First-principles data

crystal  space group  system  functional  remark  result
ZrTiO4  P2/c  F(O), site 4g at 0.24 0.08 0.59  r2SCAN with HSE06 band edges  further charges may be stable  unpaired-electron count n_unp at a net charge of +1 0.00; unpaired-electron count n_unp at a net charge of 0 1
Ce2NiCrS5  Cmc21  -  r2SCAN  -  net magnetization 0.4 Bohr magnetons per atom
V on CdS(10-10)  -  -  r2SCAN  -  specific interfacial energy -0.442 J/m2
NbIr5  Cmmm  -  r2SCAN  -  hyperbolic window width 0.00 eV; mean interband ε″ (800–2500 nm) 69